PBEsol run on TaC (P63/mmc) finished: cell volume V (Z = 2) = 51.51 Å³
r²SCAN run on Al6As5Se (C2/m) finished: cell volume V (24 atoms) = 440.4 Å³
LDA run on θ-TaN (P-6m2) finished: cell volume V (Z = 1) = 20.79 Å³, volume per atom = 10.40 Å³
r²SCAN+U+rVV10 run on Mn3Tl6Br14 (P1) finished: cell volume V = 1461 Å³, number of formula units Z = 2
PBE+D3(BJ) run on Bi2Sb4Se2Te7 (Cm) finished: cell volume V (30 atoms) = 931.4 Å³
MACE-MPA-0 (machine-learned potential) run on HfTi2Os3Al6 (Imm2) (remark: doubtful: it relaxed to a cell whose proportions differ from the given one's by over 8%) finished: cell volume V (Z = 2) = 365.2 Å³
optB88-vdW run on Hg2Mg4STe5 (P3m1) finished: cell volume V = 315.2 Å³, number of formula units Z = 1, volume per atom = 26.27 Å³
HSEsol run on W2TaCN2 (Cm) finished: cell volume V (Z = 2) = 121.9 Å³
sX-LDA run on ZrSi3C4 (Amm2) finished: cell volume V = 184.9 Å³, number of formula units Z = 2
r²SCAN+U run on WV2TaLaCa3O12 (P21) finished: cell volume V (40 atoms) = 480.8 Å³
optB88-vdW run on SbNbCl8 (Cmmm) finished: cell volume V = 543.0 Å³, number of atoms in the cell = 20
r²SCAN run on Sr5Ga2As6 (Pbam) finished: cell volume V (Z = 2) = 710.3 Å³
r²SCAN+SOC run on W3Ta2Mo (Cmm2) finished: cell volume V = 197.7 Å³, number of atoms in the cell = 12
r²SCAN run on Co8Fe (I4/mmm) finished: cell volume V (18 atoms) = 199.8 Å³
PBE run on VW2TiC2 (Pm) finished: cell volume V = 73.32 Å³, number of atoms in the cell = 6
SevenNet-0 (machine-learned potential) run on SmRbSe2 (R-3m) finished: cell volume V (hexagonal axes) = 391.8 Å³, number of atoms in the cell = 12